Simulation summary

Calculations on Mg2SrF6 [P-31m, No. 162] with PET-MAD-S 1.6+D3(BJ) (machine-learned potential) yield a volume of the conventional unit cell of 121.3 Å³, a number of atoms in the cell of 9 and a volume per atom of 13.48 Å³.
With r²SCAN, we obtain for 3R-CaSi2 [R-3m] a volume of the conventional unit cell (hexagonal axes) of 202.0 Å³ and a number of formula units Z of 3.
Calculations on La4In [I4/m] with r²SCAN yield a volume of the conventional unit cell (10 atoms) of 333.0 Å³.
With B1WC, we obtain for Cu2YLaO2Te2 [P4mm, No. 99] a volume of the conventional unit cell (Z = 1) of 151.2 Å³.
With r²SCAN, we obtain for SnCN2 [P6_3/mmc, No. 194] a volume of the conventional unit cell of 131.4 Å³ and a number of atoms in the cell of 8.
With r²SCAN+U, we obtain for Mn2Ca2O5 [Pbam, No. 55] a volume of the conventional unit cell (18 atoms) of 206.1 Å³.
With N12, we obtain for BiPbRb [P6_3mc, No. 186] a volume of the conventional unit cell of 260.0 Å³ and a number of atoms in the cell of 6.
Calculations on NH4MnF3 [P-43m, No. 215] with r²SCAN+rVV10 yield a volume of the conventional unit cell (9 atoms) of 74.16 Å³.
With PET-MAD-S 1.6+D3(BJ) (machine-learned potential), we obtain for SnSiSSe3 [P3m1, No. 156] a volume of the conventional unit cell of 136.5 Å³ and a number of formula units Z of 1.
Calculations on Sr6S5Se [C2/m] with GGA-PBEsol yield a volume of the conventional unit cell of 652.5 Å³ and a number of atoms in the cell of 24.
Calculations on Ti12ZnIn3 [P4/mmm] with r²SCAN yield a volume of the conventional unit cell of 290.7 Å³, a number of atoms in the cell of 16 and a volume per atom of 18.17 Å³.
Calculations on BiGaRu2 [P2_1, No. 4] with GGA-PBEsol yield a volume of the conventional unit cell (Z = 2) of 131.4 Å³ and a volume per atom of 16.42 Å³.